Compound  Space group  System  Method  Remark  0–0 transition energy for electron capture starting from charge state +1 [eV]  dFC (electron capture, initial charge state +1) [eV]  PL band maximum ħω_max for radiative capture of a CBM electron in charge state +1 [eV]  Emission FWHM at 300 K for electron capture in charge state +1 [eV]
sulvanite-type Cu3VTe4  P-43m  Mg on Cu's site  r2SCAN+rVV10 with HSE06 band edges  further charges may be stable  0.67  0.04  0.63  0.11